First-principles data

[DFT-LDA] COSe (R3m), (101̄0) biaxial strain, ε = +3% (remark: without LO-TO splitting): highest optical phonon frequency at Γ = 1986 cm^-1
[r2SCAN with HSE06 band edges] Zn4Se3S (R3m), Li on Zn's site, site 3a at 0 0 0.74, in the growth that favours it most: defect formation energy at mid-gap = -0.27 eV
[r2SCAN meta-GGA] AuGaV₆ (Pm3̄): imaginary part of the dielectric constant due to interband transitions at 0.5 eV = 74, imaginary part of the dielectric constant due to interband transitions at 0.75 eV = 58, imaginary part of the dielectric constant due to interband transitions at 1 eV = 47, imaginary part of the dielectric constant due to interband transitions at 1.25 eV = 42, imaginary part of the dielectric constant due to interband transitions at 1.5 eV = 40, imaginary part of the dielectric constant due to interband transitions at 2 eV = 28
[r2SCAN+rVV10] MoSeS (P-3m1), at 300 K: lattice thermal conductivity (kL) = 45 W/(m·K), isotopically pure κph = 51 W/(m·K), lattice contribution to the thermal conductivity with 100 nm grains = 19 W/(m·K), lattice heat diffusivity = 24 mm²/s, heat capacity at constant volume (Cv) = 1.88 MJ/(m³ K), anharmonic phonon linewidth as a percentage of phonon frequency (weighted by heat capacity) = 0.24
[r2SCAN+U+rVV10] CdMn2I6 (C2/m): IE (monolayer) = 6.52 eV, monolayer EA = 3.78 eV, layer height h from lowest to highest nucleus = 9.04 angstrom, interlayer distance in the bulk crystal = 11.36 angstrom, shortest interatomic distance between layers = 4.10 angstrom
[r2SCAN+rVV10 with HSE06 band edges] In2AsP (P-4m2), Cr on In's site: unpaired electron count at charge +1 = 2, unpaired electron count at charge 0 = 3
[HSE06 hybrid DFT] B₂O₆ScTl (R3̄): computed minimum vertical gap between the valence and conduction bands = 4.53 eV, computed band gap including spin-orbit coupling = 4.00 eV, computed direct gap Eg,dir with spin-orbit coupling included = 4.54 eV
[r2SCAN+U shifted to the HSE06 gap] HoCrO4 (I41/a): n∞ = 2.22, clamped-ion dielectric permittivity ε(∞) = 4.91, n(589 nm) = 2.33, double refraction at long wavelengths = 0.110, Δn at 589 nm = 0.132, direct absorption onset at α = 1 μm⁻¹ = 2.63 eV
[r2SCAN meta-GGA] MgRhV (I4/mmm): mean atoms-in-molecules (AIM) basin volume for Mg = 11.9 Å3, mean atoms-in-molecules (AIM) basin volume for V = 10.9 Å3, mean atoms-in-molecules (AIM) basin volume for Rh = 26.6 Å3
[r2SCAN with HSE06 band edges] BiO₆SbSn (P312), missing Sb atom (remark: further charges may be stable): E(5-/3-) - E_VBM = 1.40 eV, E_CBM - E(5-/3-) = 2.05 eV
[r2SCAN meta-GGA] ZrNbSb (I4/mmm): heat of formation = -0.63 eV/atom
[r2SCAN meta-GGA] Ti4Ru3Ga (P4/mmm): heat of formation = -0.71 eV/atom